Rb2SeI4 in I4/mmm by r2SCAN+rVV10 shifted to the HSE06 gap => ordinary refractive index at 589 nm 2.70, c-axis refractive index at 589 nm 1.75